CdMgGeCl6 [P4_2nm] was studied in r²SCAN+rVV10, where its energy separation between the two highest valence bands equals 0.00 eV.

Within DFT-r2SCAN, Ti5As3N [P63/mcm] is found to have a shortest Ti–N bond length of 2.14 Å and a shortest Ti–As bond length of 2.59 Å.

CdK4As2 [R-3m] was studied in DFT-r2SCAN (remark: doubtful), where its reciprocal of the direction-averaged inverse hole effective mass equals 2.031 mₑ.

Within DFT-r2SCAN, Zn4Ag2Pt2Ba3 [P-3m1] is found to have an interband ε_2 at 3 eV of 9.7 and an interband ε_2 at 5 eV of 2.8.

Fe4Sm2Ba2O11 [Cmmm] was studied in r²SCAN+U, where its bulk elastic modulus equals 160 GPa.

The 119Sn Mössbauer spectrum of Na2ZnSn3 [Cm] was studied in DFT-r2SCAN, where its average isomer shift relative to CaSnO3 or SnO2 equals 2.17 mm/s.

Within r²SCAN+rVV10, Cu3Sn (100) grown on PtSi (011) is found to have an ideal work of separation (W_sep) of 2.11 J m⁻², a shortest nearest-neighbor distance across the interface of 2.26 Å and a contact potential of -0.28 eV.

LaRbSe2 [P6_3/mmc] was studied in DFT-HSE06, where its computed E_g^dir equals 3.39 eV, its computed band gap with SOC equals 2.91 eV and its computed spin-orbit-corrected direct band-gap energy equals 3.24 eV.

ordered Hf0.5Ti0.5Al3 [P-6m2] was studied in DFT-HSE06, where its heat of formation equals -0.33 eV per atom.

K2Tl2CdF6 [C2/m] was studied in r²SCAN shifted to the HSE06 gap, where its long-wavelength limit of the optical refractive index n_∞ equals 1.65, its electronic contribution to the dielectric constant equals 2.74, its refractive index at 589 nm equals 1.69, its long-wavelength Δn equals 0.022, its optical anisotropy Δn (589 nm) equals 0.029 and its Abbe number (ν_d) equals 28.

Within r²SCAN + spin-orbit coupling, ZnRuCo2N [P4/mmm] is found to have a μ_orb of N (spins ∥ c) of 0.004 μ_B, a m_orb(Co) for M ∥ a of 0.045 μ_B and a m_orb(N) for M ∥ a of 0.000 μ_B.

Within DD-RSH-CAM, Si on V's site in Ca2VO4Cl [Pbcm] (remark: further charges may be stable) is found to have a (0/1-) acceptor level above the valence band of 1.69 eV and a (0/1-) acceptor level below the conduction band of 5.11 eV.

Within DFT-r2SCAN, Ca2PdIn3 [P63/mmc] is found to have a C11 of 101 GPa, a C12 of 40.4 GPa, a C13 of 32.7 GPa, a C33 of 125 GPa and a C44 of 36.8 GPa.

Within r²SCAN + spin-orbit coupling, holes in tetragonal TlInTe2 [I4/mcm] (remark: The undoped crystal's own electrons and holes change the coefficient by 10 μV/K or more up to 10¹⁸ per cm³ at 600 K and up to 10¹⁹ at 900 K, and the second set's often at heavier doping and lower temperature too. Those values hang on the gap, and on giving electrons and holes the same relaxation time. r2SCAN usually makes a gap too narrow. HSE06 gives these bands a gap of 0.84 eV) is found to have a thermopower at 600 K for a doping level of 1e+18 cm⁻³ of 485 uV/K, a thermopower at 600 K for a doping level of 1e+19 cm⁻³ of 302 uV/K, a thermopower at 600 K for a doping level of 1e+20 cm⁻³ of 130 uV/K and a thermopower at 600 K for a doping level of 1e+21 cm⁻³ of 61 uV/K.

Within PBEsol + spin-orbit coupling, CrB-type TaB is found to have a ρ(300 K) of 10.0 μΩ·cm. When it is measured, the resistivity is 100 μΩ cm (orthorhombic, 298 K).

Within rev-vdW-DF2, GaAl3SeTe5 [Pm] is found to have an electronic density of states near the Fermi level (within about 0.2 eV) of 0.048 states/eV per atom.

CoMnYSi2 [I-4m2] was studied in DFT-r2SCAN, where its bulk elastic modulus equals 128 GPa.

ZrRhNiCu [Pmmm] was studied in DFT-PBEsol (remark: without LO-TO splitting), where its top zone-centre optical mode equals 243 cm^-1.

Within DFT-r2SCAN, the Mössbauer hyperfine parameters of 119Sn in Sn2AuCa3 [P4/mmm] is found to have a δ(Sn) relative to CaSnO3 or SnO2 of 2.22 mm/s, a Sn quadrupole splitting of 1.78 mm/s, a V_zz(Sn) of -21.5 ×10²¹ V/m² and an EFG asymmetry parameter η at the Sn site of 0.00.

VS2 [P-6m2] was studied in r²SCAN+rVV10, where its average Bader volume of V equals 8.8 Å3 and its average Bader volume of S equals 24.4 Å3.

Within DFT-r2SCAN, Ti7Nb3Ga3Sb3 [P-62m] is found to have a density of states at the Fermi energy including spin-orbit interaction of 0.61 per eV per atom.

Within DFT-r2SCAN, Ca2Pd3O8 [C2/m] is found to have a distance to the convex hull of 5 meV atom⁻¹, a cohesive energy per atom of 4.44 eV per atom and a mass density of 5.29 g/cc.

HgHF3 [P2_1/c] was studied in DFT-r2SCAN, where its heat of formation equals -1.60 eV per atom.

Within MS-B86bl, magnesiocoulsonite (V2MgO4) (uniaxial [001] strain of -0.8%) (remark: not the ground state) is found to have a magnetic moment of 0.57 Bohr magnetons per atom.